r²SCAN run on tetragonal CaF4Sr [#141], for T = 600 K finished: κ_L ∥ a (within one 100 nm grain) = 2.1 W/mK, κ_L ∥ b (within one 100 nm grain) = 2.1 W/mK, lattice thermal conductivity along the c axis within a single 100 nm grain = 2.3 W/mK
r²SCAN run on monoclinic erbium monosilicate (Er2SiO5) [#14], for T = 300 K finished: κ_L ∥ a (within one 100 nm grain) = 1.8 W/mK, κ_L ∥ b (within one 100 nm grain) = 2.4 W/mK, lattice thermal conductivity along the c axis within a single 100 nm grain = 2.5 W/mK
r2SCAN+rVV10 run on monoclinic CdPSb [#5], for T = 300 K finished: κ_L ∥ a (within one 100 nm grain) = 2.0 W/mK, κ_L ∥ b (within one 100 nm grain) = 1.1 W/mK, lattice thermal conductivity along the c axis within a single 100 nm grain = 1.6 W/mK
r2SCAN+rVV10 run on BaSbBr [P21/m], at 300 K (remark: metallic, and in good metals electrons carry most of the heat; the lattice part leaves out scattering by electrons, so may be too high) finished: κ_L ∥ a (within one 100 nm grain) = 2.4 W/mK, κ_L ∥ b (within one 100 nm grain) = 2.9 W/mK, lattice thermal conductivity along the c axis within a single 100 nm grain = 1.5 W/mK
r²SCAN run on low-temperature lithium arsenate, for T = 600 K finished: κ_L ∥ a (within one 100 nm grain) = 5.4 W/mK, κ_L ∥ b (within one 100 nm grain) = 4.0 W/mK, lattice thermal conductivity along the c axis within a single 100 nm grain = 6.4 W/mK
r²SCAN run on Y3AlVS7 [P63], at 300 K finished: κ_L ∥ a (within one 100 nm grain) = 1.2 W/mK, κ_L ∥ b (within one 100 nm grain) = 1.2 W/mK, lattice thermal conductivity along the c axis within a single 100 nm grain = 2.2 W/mK
r2SCAN+rVV10 run on Mg5TeSe4 [P3m1], at 300 K finished: κ_L ∥ a (within one 100 nm grain) = 7.4 W/mK, κ_L ∥ b (within one 100 nm grain) = 7.4 W/mK, lattice thermal conductivity along the c axis within a single 100 nm grain = 2.4 W/mK
r²SCAN run on β-tin tetraborate, for T = 600 K finished: κ_L ∥ a (within one 100 nm grain) = 2.7 W/mK, κ_L ∥ b (within one 100 nm grain) = 4.3 W/mK, lattice thermal conductivity along the c axis within a single 100 nm grain = 4.2 W/mK
r²SCAN run on MgBeSi2As4 [I-4], at 600 K finished: κ_L ∥ a (within one 100 nm grain) = 7.0 W/mK, κ_L ∥ b (within one 100 nm grain) = 7.0 W/mK, lattice thermal conductivity along the c axis within a single 100 nm grain = 6.3 W/mK
r2SCAN+rVV10 run on rhombohedral BiLa3S6 [#148], for T = 300 K finished: κ_L ∥ a (within one 100 nm grain) = 1.7 W/mK, κ_L ∥ b (within one 100 nm grain) = 1.7 W/mK, lattice thermal conductivity along the c axis within a single 100 nm grain = 1.5 W/mK
r²SCAN run on C40 titanium disilicide [#180], for T = 600 K (remark: metallic, and in good metals electrons carry most of the heat; by r2SCAN, their part is 54 W/(m K) at 300 K; the lattice part leaves out scattering by electrons, so may be too high) finished: κ_L ∥ a (within one 100 nm grain) = 7.2 W/mK, κ_L ∥ b (within one 100 nm grain) = 7.2 W/mK, lattice thermal conductivity along the c axis within a single 100 nm grain = 8.1 W/mK
r2SCAN+rVV10 run on monoclinic K2S7Sb4 [#15], for T = 300 K finished: κ_L ∥ a (within one 100 nm grain) = 0.61 W/mK, κ_L ∥ b (within one 100 nm grain) = 0.49 W/mK, lattice thermal conductivity along the c axis within a single 100 nm grain = 0.68 W/mK
r2SCAN+U run on monoclinic CrF6Li2 [#14], for T = 300 K finished: κ_L ∥ a (within one 100 nm grain) = 2.6 W/mK, κ_L ∥ b (within one 100 nm grain) = 2.6 W/mK, lattice thermal conductivity along the c axis within a single 100 nm grain = 2.2 W/mK
r²SCAN run on Ba2SiO2S2 [P21/m], at 300 K finished: κ_L ∥ a (within one 100 nm grain) = 1.2 W/mK, κ_L ∥ b (within one 100 nm grain) = 2.4 W/mK, lattice thermal conductivity along the c axis within a single 100 nm grain = 1.3 W/mK
r2SCAN+rVV10 run on orthorhombic Cl5CsSr2 [#71], for T = 300 K finished: κ_L ∥ a (within one 100 nm grain) = 0.90 W/mK, κ_L ∥ b (within one 100 nm grain) = 1.0 W/mK, lattice thermal conductivity along the c axis within a single 100 nm grain = 0.75 W/mK
r²SCAN run on tetragonal Cd2CuInS4 [#121], for T = 300 K finished: κ_L ∥ a (within one 100 nm grain) = 3.4 W/mK, κ_L ∥ b (within one 100 nm grain) = 3.4 W/mK, lattice thermal conductivity along the c axis within a single 100 nm grain = 3.2 W/mK
r2SCAN+rVV10 run on orthorhombic Ca5SeTe4 [#71], for T = 300 K finished: κ_L ∥ a (within one 100 nm grain) = 3.9 W/mK, κ_L ∥ b (within one 100 nm grain) = 4.7 W/mK, lattice thermal conductivity along the c axis within a single 100 nm grain = 2.7 W/mK
r²SCAN run on orthorhombic Bi2O5Ti [#36], for T = 300 K finished: κ_L ∥ a (within one 100 nm grain) = 1.0 W/mK, κ_L ∥ b (within one 100 nm grain) = 1.1 W/mK, lattice thermal conductivity along the c axis within a single 100 nm grain = 1.4 W/mK
r2SCAN+rVV10 run on monoclinic S3Se2Sr6Te [#12], for T = 600 K finished: κ_L ∥ a (within one 100 nm grain) = 1.6 W/mK, κ_L ∥ b (within one 100 nm grain) = 1.9 W/mK, lattice thermal conductivity along the c axis within a single 100 nm grain = 1.7 W/mK
r2SCAN+rVV10 run on monoclinic As4Ga2Sr3 [#15], for T = 600 K finished: κ_L ∥ a (within one 100 nm grain) = 0.79 W/mK, κ_L ∥ b (within one 100 nm grain) = 0.96 W/mK, lattice thermal conductivity along the c axis within a single 100 nm grain = 0.73 W/mK
r²SCAN run on orthorhombic Cu2O5Y2 [#62], for T = 300 K finished: κ_L ∥ a (within one 100 nm grain) = 3.7 W/mK, κ_L ∥ b (within one 100 nm grain) = 3.9 W/mK, lattice thermal conductivity along the c axis within a single 100 nm grain = 3.5 W/mK
r²SCAN run on trigonal AlBiO6Te [#163], for T = 300 K finished: κ_L ∥ a (within one 100 nm grain) = 5.2 W/mK, κ_L ∥ b (within one 100 nm grain) = 5.2 W/mK, lattice thermal conductivity along the c axis within a single 100 nm grain = 3.5 W/mK
r2SCAN+rVV10 run on CuAu-type copper indium telluride, for T = 300 K finished: κ_L ∥ a (within one 100 nm grain) = 4.7 W/mK, κ_L ∥ b (within one 100 nm grain) = 4.7 W/mK, lattice thermal conductivity along the c axis within a single 100 nm grain = 3.2 W/mK
r²SCAN run on tetragonal Ag2O4Sr [#88], for T = 600 K finished: κ_L ∥ a (within one 100 nm grain) = 4.4 W/mK, κ_L ∥ b (within one 100 nm grain) = 4.4 W/mK, lattice thermal conductivity along the c axis within a single 100 nm grain = 5.3 W/mK
r2SCAN+U run on Ca2NiWO6 [P21/c], at 600 K finished: κ_L ∥ a (within one 100 nm grain) = 2.4 W/mK, κ_L ∥ b (within one 100 nm grain) = 2.2 W/mK, lattice thermal conductivity along the c axis within a single 100 nm grain = 2.4 W/mK
r2SCAN+rVV10 run on rhombohedral AlCdSbSe [#160], for T = 600 K finished: κ_L ∥ a (within one 100 nm grain) = 2.6 W/mK, κ_L ∥ b (within one 100 nm grain) = 2.6 W/mK, lattice thermal conductivity along the c axis within a single 100 nm grain = 1.9 W/mK
r²SCAN run on AlNbO4 [P2/c], at 300 K finished: κ_L ∥ a (within one 100 nm grain) = 7.5 W/mK, κ_L ∥ b (within one 100 nm grain) = 4.7 W/mK, lattice thermal conductivity along the c axis within a single 100 nm grain = 8.7 W/mK
r²SCAN run on Cu2InGaS4 [I-42m], at 300 K finished: κ_L ∥ a (within one 100 nm grain) = 3.7 W/mK, κ_L ∥ b (within one 100 nm grain) = 3.7 W/mK, lattice thermal conductivity along the c axis within a single 100 nm grain = 2.8 W/mK
r²SCAN run on KCaBe2(BO3)2F [P-31c], at 600 K finished: κ_L ∥ a (within one 100 nm grain) = 3.0 W/mK, κ_L ∥ b (within one 100 nm grain) = 3.0 W/mK, lattice thermal conductivity along the c axis within a single 100 nm grain = 1.8 W/mK
r2SCAN+rVV10 run on hexagonal AsNaSr [#189], for T = 300 K finished: κ_L ∥ a (within one 100 nm grain) = 1.9 W/mK, κ_L ∥ b (within one 100 nm grain) = 1.9 W/mK, lattice thermal conductivity along the c axis within a single 100 nm grain = 2.6 W/mK
r²SCAN run on monoclinic O8PdSn2Sr2 [#12], for T = 600 K finished: κ_L ∥ a (within one 100 nm grain) = 2.6 W/mK, κ_L ∥ b (within one 100 nm grain) = 3.9 W/mK, lattice thermal conductivity along the c axis within a single 100 nm grain = 3.8 W/mK
r²SCAN run on hexagonal Cl3La3O6W [#176], for T = 600 K finished: κ_L ∥ a (within one 100 nm grain) = 1.1 W/mK, κ_L ∥ b (within one 100 nm grain) = 1.1 W/mK, lattice thermal conductivity along the c axis within a single 100 nm grain = 2.5 W/mK